Computed values

YMg4 [I4/m] | DFT-r2SCAN | unit cell volume 246.3 Å³ | number of formula units Z 2
La2Ni2I [P63/mmc] | r²SCAN+rVV10 | unit cell volume (Z = 2) 256.1 Å³ | volume per atom 25.61 Å³
ZnFeMoO4 [Imma] | r²SCAN+U | unit cell volume 317.8 Å³ | number of formula units Z 4 | volume per atom 11.35 Å³
Ag2NiCl4 [Cmmm] | r²SCAN+U | unit cell volume 322.0 Å³ | number of formula units Z 2
Zr4V2Ge5 [Ibam] | PET-OMat-S (machine-learned potential) | unit cell volume 769.8 Å³ | number of formula units Z 4 | volume per atom 17.50 Å³
In4SOTe4 [Imm2] | MACE-MPA-0+D3(BJ) (machine-learned potential) | unit cell volume 768.6 Å³ | number of atoms in the cell 20 | volume per atom 38.43 Å³
Ga3PAs2 [I-4m2] | vdW-DF-cx | unit cell volume 270.9 Å³ | number of atoms in the cell 12
Pd4SiGe [Imma] | PET-OMat-S (machine-learned potential) | unit cell volume 369.3 Å³ | number of formula units Z 4
Cu3VS3Te [R3m] | TPSSh | unit cell volume (hexagonal axes) 507.3 Å³ | number of atoms in the cell 24
TiMo2NbC4 [Pmm2] | DFT-HSE06 | unit cell volume 82.17 Å³ | number of atoms in the cell 8
Cs2VO3 [Cmcm] | PBE+U | unit cell volume 486.7 Å³ | number of atoms in the cell 24
Sn3GeO8 [Pmmm] | MACE-MPA-0 (machine-learned potential) | unit cell volume 142.5 Å³ | number of formula units Z 1 | volume per atom 11.88 Å³
Li2AuTl [Fm-3m] | DFT-PBE | unit cell volume 283.4 Å³ | number of formula units Z 4
K3TeO4F [P-43m] | DFT-r2SCAN | unit cell volume 181.4 Å³ | number of formula units Z 1
MgHg2Zn2Se5 [I-4m2] | DFT-HSE06 | unit cell volume 523.9 Å³ | number of formula units Z 2 | volume per atom 26.19 Å³
WMoSeTe3 [P-6m2] | rev-vdW-DF2 | unit cell volume 289.3 Å³ | number of atoms in the cell 12
CaCu2GeTe4 [I-42m] | DFT-HSE06 | unit cell volume 489.9 Å³ | number of formula units Z 2 | volume per atom 30.62 Å³
ordered W0.5Mo0.5N [P3m1] | revPBE | unit cell volume 47.99 Å³ | number of atoms in the cell 4
BaPd3Pb2 [P6mm] | DFT-r2SCAN | unit cell volume 143.8 Å³ | number of formula units Z 1
SOF2 [Pmn21] | r²SCAN+rVV10 | unit cell volume (Z = 2) 122.5 Å³
zincblende InSb | PBE+D3(BJ) | unit cell volume (Z = 4) 284.1 Å³
V3Cr3B4 [Amm2] | DFT-r2SCAN | unit cell volume (20 atoms) 185.2 Å³
InGaAlP3 [P3m1] | DFT-PBEsol | unit cell volume 131.5 Å³ | number of formula units Z 1
Pb2ZrSnO6 [Pmm2] | DFT (LDA) | unit cell volume 137.5 Å³ | number of formula units Z 1
LiSiNO [Pmmn] | DFT-PBEsol | unit cell volume (8 atoms) 60.40 Å³
Ta3Ti3Ge2Si [P-62m] | r²SCAN+D3(BJ)+SOC | unit cell volume (9 atoms) 142.0 Å³
Pd5SbTe4 [R-3m] | DFT-r2SCAN | unit cell volume (hexagonal axes, 30 atoms) 645.3 Å³
CdBeTe2 [P-4m2] | r²SCAN+rVV10 | unit cell volume 112.3 Å³ | number of atoms in the cell 4 | volume per atom 28.07 Å³
Pb3S2Cl2 [C2/m] | r²SCAN+rVV10 | unit cell volume 441.4 Å³ | number of formula units Z 2
Sr2Cu2SiGe [Pmm2] | PET-MAD-S 1.6 (machine-learned potential) | unit cell volume (6 atoms) 138.1 Å³
LaZnAl [Imma] | DFT (LDA) | unit cell volume (12 atoms) 243.1 Å³
Si3As2Se3 [P-1] | r²SCAN+rVV10 | unit cell volume 802.6 Å³ | number of formula units Z 4